First-principles data

crystal, symmetry, functional, result
V2TiTaN4, "Pmm2, No. 25", optPBE-vdW, unit cell volume (8 atoms) 77.23 Å³
Mn2Os, Fd-3m, DFT-PBE, cell volume (Z = 8) 284.6 Å³; volume per atom 11.86 Å³
AlPO4, "P-43n, No. 218", r2SCAN+rVV10, volume of the unit cell 683.3 Å³; number of formula units Z 6; volume per atom 18.98 Å³
ZnCd2SeS2, "Cmc2_1, No. 36", HISS, unit cell volume 580.1 Å³; number of atoms in the cell 24